First-principles data

DFT (r2SCAN) gives a (110)-oriented surface of CsSi20Sr3Zn3 in P42/mmc a surface formation energy of 0.89 J m⁻². DFT (r2SCAN) predicts that a (10-10)-oriented surface of ordered Co3Ge0.5Si0.5 in P-6m2 has a surface formation energy of 1.48 J m⁻². BEEF-vdW gives the (110) surface of WIr5Al4 in P4/mmm (8.2 Å film) (remark: doubtful: it includes the strain energy of another functional's geometry) a surface formation energy of 2.32 J m⁻². DFT (r2SCAN) predicts that a (151)-oriented surface of Al3Sc2 in Fdd2 has a surface formation energy of 1.37 J m⁻². DFT (r2SCAN) gives the (20-1) surface of LaAg4In3(SeO4)8 in C2/m (remark: may be polar) a surface formation energy of 0.79 J m⁻². DFT (r2SCAN) predicts that the (013) surface of MnP-type PdSi in Pnma has a surface formation energy of 1.28 J m⁻². DFT (r2SCAN) gives a (010)-oriented surface of B2LaO6Y in P-1 (same facet, different termination) a surface formation energy of 1.08 J m⁻². DFT (PBEsol) gives a (010)-oriented surface of AuBa4Sr in P21/m (8.4 Å thick) a surface formation energy of 0.37 J m⁻². DFT (r2SCAN) gives a (110)-oriented surface of AlGe5Ni3Zn in Immm (non-spin-polarized) a surface formation energy of 0.97 J m⁻². DFT (r2SCAN) predicts that a (110)-oriented surface of Cu4NiSc5 in P4/mmm (terminated by Cu4NiSc5 over Cu4NiSc5) has a surface formation energy of 1.41 J m⁻². DFT (r2SCAN) gives a (210)-oriented surface of carbon dioxide (CO2) in Pa-3 a surface formation energy of 0.07 J m⁻². r2SCAN+rVV10 predicts that the (110) surface of Cs3(AsF6)F in P4/mbm has a surface formation energy of 0.11 J m⁻².